Simulation summary

[DFT-LDA] C14H12F4At2N2 [P2_1/c] (remark: doubtful): effective mass of electrons = 2.07 m0
[r2SCAN meta-GGA] RbAlAs [C2/m]: effective mass of electrons = 0.40 m0
[DFT (PBEsol)] magnesium selenate [Pmn2_1]: effective mass of electrons = 0.48 m0
[r2SCAN meta-GGA] Mg2SnS4 [Pnma]: effective mass of electrons = 0.77 m0
[HSE06+D3(BJ)] C14H14N4O6 [P-1], at 3 GPa (remark: doubtful): effective mass of electrons = 2.97 m0
[r2SCAN meta-GGA] Ba3Sr4O7 [Immm]: effective mass of electrons = 0.62 m0
[r2SCAN meta-GGA] FrRb2Ag3P2 [R-3m]: effective mass of electrons = 0.33 m0
[r²SCAN+U] ZnMn2O4 [Fddd]: effective mass of electrons = 1.20 m0
[r2SCAN meta-GGA] Mg2RuO4 [P4122]: effective mass of electrons = 26.00 m0
[r2SCAN meta-GGA] LaZnInS3 [Pnma]: effective mass of electrons = 0.63 m0
[HSE06 hybrid DFT] Cs2Sn2Br5I [Amm2]: effective mass of electrons = 0.19 m0
[r2SCAN meta-GGA] Cs2LiCu3F12 [R-3m]: effective mass of electrons = 16.00 m0
[AM05] Cs2InSb [P2_1/m], +0.5% axial strain in the [010] direction (remark: doubtful): effective mass of electrons = 0.61 m0
[r²SCAN+rVV10] TlBaSBr [R3m]: effective mass of electrons = 0.74 m0
[r2SCAN meta-GGA] GaAl2B2As5 [R3m]: effective mass of electrons = 0.13 m0
[DFT (PBEsol)] Na2ScInCl6 [R3] (remark: doubtful): effective mass of electrons = 4.98 m0
[r²SCAN+D3(BJ)] C2N2S2Se [Pnma], +1.2% (001) biaxial strain: effective mass of electrons = 0.79 m0
[r2SCAN meta-GGA] Li4NBr [R-3m]: effective mass of electrons = 0.42 m0
[r²SCAN+U] Li2InCrO4 [I-4m2]: effective mass of electrons = 1.00 m0
[r2SCAN meta-GGA] Cs2ZrMo3O12 [C2/c]: effective mass of electrons = 2.10 m0
[r2SCAN meta-GGA] NiAs-type manganese selenide: effective mass of electrons = 0.90 m0
[HSE06 hybrid DFT] BaAu2TiTe4 [I222]: effective mass of electrons = 0.80 m0
[r²SCAN+rVV10] CsAgPaTe3 [P2_1/m]: effective mass of electrons = 28.00 m0
[TPSS] RbTlI2 [R-3m]: effective mass of electrons = 0.46 m0
[r²SCAN+rVV10] Cs3Bi2NpS6 [C2/m]: effective mass of electrons = 0.78 m0
[r2SCAN meta-GGA] Ra2AcRuO6 [C2/m]: effective mass of electrons = 1.20 m0
[r²SCAN+rVV10] Rb2GeCl5F [I4mm]: effective mass of electrons = 0.59 m0
[r2SCAN meta-GGA] Ca3AsF3 [P21/m]: effective mass of electrons = 0.51 m0
[r2SCAN meta-GGA] copper selenate [P-1]: effective mass of electrons = 24.00 m0
[r²SCAN+rVV10] C14H12N4 [P-1]: effective mass of electrons = 4.90 m0
[r²SCAN+rVV10] BaGa2Te2S2 [Cccm]: effective mass of electrons = 0.41 m0
[r²SCAN+U] YCrSnO6 [Cc]: effective mass of electrons = 1.70 m0